We ran r²SCAN+U on Mn7O12 (Im-3, No. 204) and found that its mean Bader basin volume (Mn) is 7.5 Å³ and its mean Bader basin volume (O) is 11.4 Å³.

We ran r²SCAN+rVV10 on the hexagonal BeO(10-10)/cubic RbF(100) interface and found that its work of separation is 0.553 J/m², its shortest distance across is 1.57 Å and its interface dipole is 2.38 eV.

We ran r2SCAN meta-GGA on LiCuV4O12 (C2, No. 5) and found that its field gradient Vzz (Li) is 0.128 ×10²¹ V/m², its field gradient's asymmetry (Li) is 0.48, its quadrupole coupling size (Li) is 0.124 MHz, its highest NQR line (Li) is 0.064 MHz, its field gradient Vzz (Cu) is 0.41 ×10²¹ V/m² and its field gradient's asymmetry (Cu) is 0.51.

When PtAu2Sn4 (C2/m, No. 12) is calculated with r2SCAN meta-GGA, the bulk modulus is 87 GPa.

When Li3Ca2PN4 (P21, No. 4) (gap: HSE06, wavelength: 589, thickness: 500) is calculated with r²SCAN with independent particles and HSE06's gap, the spread of the onset of absorption between polarisations is 0.50 eV, the absorption coefficient at 589 nm is 0.00 per μm, the limiting solar efficiency of a film 500 nm thick is 0.2 %, the electronic permittivity by independent particles is 4.34 and the Abbe number is 22.4.

When FeCu3 (P4/mmm) is calculated with r2SCAN meta-GGA, the interband ε2 (0.5 eV) is 152, the interband ε2 (0.75 eV) is 79, the interband ε2 (1 eV) is 37, the interband ε2 (1.25 eV) is 23, the interband ε2 (1.5 eV) is 18 and the interband ε2 (2 eV) is 17.

When Sb2Po2S (R-3m, No. 166) is calculated with r²SCAN+rVV10, the layer electron affinity is 4.05 eV, the layer thickness between outermost nuclei is 6.91 Å, the layer strain when freed is -0.4 %, the layer spacing in the crystal is 10.04 Å and the shortest contact between layers is 3.98 Å.

We ran r2SCAN meta-GGA on KCaBN2 (I-4m2, No. 119) and found that its volume is 20.7 Å³/atom.

Experimentally, La2WO6 (phase not stated) has a formation enthalpy of -2807 kJ/mol. When alpha-La2WO6 is calculated with DFT (PBEsol), the formation energy is -3.08 eV/atom.

We ran r²SCAN+rVV10 on K2AcNpSe4 (P2/m, No. 10) and found that its net magnetic moment is 0.00 μB/atom.

When C2H5NS (P21/c, No. 14) is calculated with r2SCAN meta-GGA, the r2SCAN gap without the coupling is 2.95 eV.

When Zr2Zn2Al (Cmmm, No. 65) is calculated with r2SCAN meta-GGA, the bulk modulus is 114 GPa.